First-principles data

* ordered In0.5Ga0.5Te, substitutional Zn impurity at the In site in a sheet, 1 in 9: r²SCAN (remark: doubtful) conduction band minimum below the vacuum level 5.43 eV
* ZnGaInO4 (P2/m, #10), complex of a substitutional F impurity at the O site and a substitutional Mg impurity at the Zn site, an ordered alloy: HSE06 binding energy E_b (positive if bound) for Fermi level at the valence band maximum 0.08 eV, binding energy E_b (positive if bound) for Fermi level in the middle of the gap 0.08 eV, binding energy E_b (positive if bound) for Fermi level at the conduction band minimum 0.08 eV, binding energy E_b (positive if bound) for neutral defects 0.08 eV
* Pt2Ca8Ge (Cm, #8): r²SCAN atomic volume 30.1 Å^3/atom
* IrMnLaSi2 (I-4m2, #119): r²SCAN with spin–orbit coupling magnetic anisotropy constant K 2.28 MJ/m³, E_MCA 1.3 meV per magnetic atom
* EuHf(PO4)2 (C2/m): r²SCAN electron effective mass for density of states calculations 1.1 m₀, N_c at 300 K 3e+19 cm⁻³, energy difference from the first conduction band to the next with the same spin 0.49 eV, absolute energy difference between the majority- and minority-spin conduction band edges 0.10 eV, density-of-states mass m_d* for holes 44 m₀, effective density of states in the valence band at 300 K 7.3e+21 cm⁻³
* Ga2InLa3 (P4/mmm, #123): r²SCAN temperature coefficient of resistivity at 300 K 0.34 % per K, ρ(77 K) 11 micro-ohm cm, 8 nm wire resistivity at 300 K along the best of three axes 75 micro-ohm cm, electronic mean free path λ at T = 300 K weighted by contribution to the current 8.6 nm, Drude lifetime τ_D at T = 300 K 9.6 fs, κ_el at 300 K from the Wiedemann–Franz relation 15 W/m·K
* Y4N2SeS2 (C2/m, #12), at 600 K: r²SCAN lattice thermal conductivity along the a axis within a single 100 nm grain 1.9 W/m·K, b-axis lattice thermal conductivity of a single 100 nm grain 3.8 W/m·K, κ_L ∥ c (within one 100 nm grain) 2.2 W/m·K
* Al4AgY5 (P4/mmm, #123): r²SCAN enthalpy of formation -0.41 eV per atom